{"formula": "La8GeTe4S3", "sg": "R-3m", "xc": "r2SCAN+rVV10", "La 5d PDOS at EF (states/eV/La atom)": 0.69, "La 4f PDOS at EF (states/eV/La atom)": 0.13, "Ge 4s PDOS at EF (states/eV/Ge atom)": 0.004, "Ge 4p PDOS at EF (states/eV/Ge atom)": 0.14, "Te 5s PDOS at EF (states/eV/Te atom)": 0.003, "Te 5p PDOS at EF (states/eV/Te atom)": 0.078}
{"formula": "Np2CuLiO2Te2", "sg": "P-4m2", "case": "recoil-free γ-ray resonance absorption by neptunium-237", "xc": "r²SCAN", "Np IS vs. NpAl2 [mm/s]": 25}
{"formula": "SnIn3Au2", "sg": "R3m", "xc": "r²SCAN", "average QTAIM atomic volume of Au [Å^3]": 26.3, "average QTAIM atomic volume of In [Å^3]": 22.4, "average QTAIM atomic volume of Sn [Å^3]": 24.9}
{"formula": "CaLaRu4Ge4", "sg": "P4/mmm", "xc": "PET-OMat-S (machine-learned potential)", "bulk modulus B0 [GPa]": 107}
{"formula": "SnSiO4", "sg": "Cmmm", "case": "-1% uniaxial strain along [001]", "xc": "r²SCAN", "unit-cell parameter a [Å]": 6.282, "unit cell dimension b [Å]": 6.437, "lattice constant c [Å]": 2.921, "crystallographic density Dx [g cm⁻³]": 5.927, "mean nearest-neighbour distance [Å]": 1.832, "minimum distance from O to its nearest neighbors [Å]": 1.759}
{"formula": "AuNbTi", "sg": "P4/nmm", "case": "+2.4% [100] uniaxial strain", "xc": "LDA", "average DOS within approximately ±0.2 eV of the Fermi level [states/eV per atom]": 0.930}
{"formula": "SrCaPb", "sg": "Pnma", "xc": "r2SCAN shifted to the HSE06 gap", "refractive index n along [100] at λ = 589 nm": 3.64, "refractive index nb at 589 nm": 3.46, "refractive index nc at 589 nm": 4.14}
{"formula": "CoFeNb4", "sg": "I422", "xc": "r²SCAN", "remark": "metallic, and in good metals electrons carry most of the heat", "bulk-to-shear modulus ratio": 3.41, "longitudinal sound velocity vL [km/s]": 5.43, "shear-wave speed cs [km/s]": 2.49, "mean acoustic wave velocity [km/s]": 2.81, "Debye temperature (ΘD) [K]": 334, "minimum lattice contribution to the thermal conductivity [W/m-K]": 0.92}
{"formula": "1L tin disulfide contacted by AuIn2(111)", "xc": "r2SCAN+rVV10", "unrelaxed work of separation W_sep [J m⁻²]": 0.643, "interlayer spacing at the contact [Å]": 2.382, "work function Φ of the contact [eV]": 4.231, "vacuum level with the sheet relative to that without it [eV]": 0.913}
{"formula": "Zn3Cd2O5", "sg": "I-4m2", "xc": "GAM", "calculated minimum direct energy gap [eV]": 0.434, "expt.": "Cd0.4Zn0.6O (alloy, wurtzite, P63mc): optical gap 2.95 eV (direct, electrodeposited polycrystalline film, optical transmission)"}
{"formula": "RaLi2GeSe4", "sg": "I-42m", "xc": "sX-LDA", "mean atomic volume [Å³ per atom]": 25.2}
{"formula": "(100) Ge5Si surface", "sg": "P21/m", "case": "H-terminated 13.8 Å slab", "xc": "PBEsol", "surface EA [eV]": 3.72}